HSE06 hybrid DFT predicts that ScLaNaSbO$_{6}$ in Pc, No. 7 has a total magnetic moment of 0.00 μB per formula unit.
r2SCAN meta-GGA gives the potassium yttrium manganese oxide KYMnO$_{4}$ in Pbcm, No. 57 (remark: the magnetic order is undecided) a total magnetic moment of 3.00 μB per formula unit.
r2SCAN meta-GGA predicts that KRhC$_{2}$N$_{2}$ in Amm2, No. 38 has a total magnetic moment of 0.00 μB per formula unit.
r2SCAN meta-GGA gives CaB12 in Fm-3m a total magnetic moment of 0.00 μB per formula unit.
r2SCAN meta-GGA gives the rubidium zirconium fluoride Rb$_{3}$Zr$_{2}$F$_{11}$ in I4/mmm, No. 139 a total magnetic moment of 0.00 μB per formula unit.
r2SCAN meta-GGA gives the Pd-Zn compound Pd$_{7}$Zn in Fm-3m, No. 225 a total magnetic moment of 1.14 μB per formula unit.
DFT (PBE) gives h-RuZrP in P-62m, No. 189 a total magnetic moment of 0.00 μB per formula unit.
r2SCAN meta-GGA predicts that the Ti-Mn-Fe compound Ti$_{5}$Mn$_{4}$Fe in P4/mmm, No. 123 (remark: doubtful) has a total magnetic moment of 4.09 μB per formula unit.
DFT (PBEsol) gives the barium ruthenium nickel oxide BaRuNi$_{3}$O$_{8}$ in R-3m, No. 166 (remark: another spin order may be lower) a total magnetic moment of 0.95 μB per formula unit.
r2SCAN meta-GGA gives the sodium europium fluoride Na$_{3}$EuF$_{6}$ in R-3, No. 148 a total magnetic moment of 6.0 μB per formula unit.
r2SCAN meta-GGA gives the titanium indium antimonide Ti$_{8}$InSb$_{2}$ in C2/m, No. 12 a total magnetic moment of 0.00 μB per formula unit.
r2SCAN meta-GGA predicts that the hafnium phosphide Hf$_{3}$P in I-4, No. 82 has a total magnetic moment of 0.00 μB per formula unit.
r2SCAN+rVV10 predicts that the cesium thallium tantalum sulfide Cs$_{2}$TlTaS$_{4}$ in I-42m, No. 121 has a total magnetic moment of 0.00 μB per formula unit.
mTASK gives VBrCl in P3m1, No. 156 (remark: not the ground state) a total magnetic moment of 3.0 μB per formula unit.
r2SCAN meta-GGA predicts that ScPtCo2 in P4/mmm (remark: another spin order may be lower) has a total magnetic moment of 2.79 μB per formula unit.
r2SCAN meta-GGA predicts that Ba6Y2PtRu3O18 in P3m1 has a total magnetic moment of 0.00 μB per formula unit.
BEEF-vdW gives the Ti-Ni-Ga compound Ti$_{6}$Ni$_{7}$Ga$_{16}$ in Fm-3m, No. 225 a total magnetic moment of 0.00 μB per formula unit.
r2SCAN+rVV10 predicts that the cesium copper titanium selenide CsCu$_{3}$TiSe$_{4}$ in P2, No. 3 has a total magnetic moment of 0.00 μB per formula unit.
HSE06 hybrid DFT predicts that double perovskite WCa$_{3}$O$_{6}$ has a total magnetic moment of 0.00 μB per formula unit.
r2SCAN meta-GGA predicts that Y$_{2}$ON in I4$_{1}$/amd, No. 141 has a total magnetic moment of 0.00 μB per formula unit.
DFT-LDA predicts that the Zr-Fe-Au compound ZrFe$_{4}$Au in F-43m, No. 216 has a total magnetic moment of 6.08 μB per formula unit.
r2SCAN meta-GGA predicts that L12 AuPd$_{3}$ in Pm-3m, No. 221 (remark: the magnetic order is undecided) has a total magnetic moment of 0.75 μB per formula unit.
r2SCAN meta-GGA gives the Li-Mg-Pd compound Li$_{2}$MgPd$_{2}$ in R-3m, No. 166 a total magnetic moment of 0.00 μB per formula unit.
PBE+U gives Ni$_{3}$SrSi$_{4}$O$_{12}$ in C2, No. 5 (remark: another spin order may be lower) a total magnetic moment of 6.0 μB per formula unit.
r2SCAN+rVV10 predicts that Sr2AgCdSnBi in P3m1 has a total magnetic moment of 0.00 μB per formula unit.
r2SCAN meta-GGA gives Li2BeO2 in Ibam a total magnetic moment of 0.00 μB per formula unit.
r2SCAN meta-GGA predicts that NiCu8Sn3 in Cmcm has a total magnetic moment of 0.00 μB per formula unit.
r2SCAN+rVV10 predicts that MgMn2NbO6 in P1 (remark: another spin order may be lower) has a total magnetic moment of 1.0 μB per formula unit.
SOGGA11 predicts that the cobalt chromium fluoride CoCrF$_{6}$ in R-3, No. 148 has a total magnetic moment of 1.00 μB per formula unit.
r2SCAN meta-GGA predicts that Nd3TaO7 in Cmc21 (remark: 4f moments left out) has a total magnetic moment of 0.00 μB per formula unit.
HSEsol gives MnCo2Pb in Fm-3m a total magnetic moment of 7.60 μB per formula unit.
r2SCAN meta-GGA gives the barium germanide BaGe$_{6}$ in Im-3m, No. 229 a total magnetic moment of 0.00 μB per formula unit.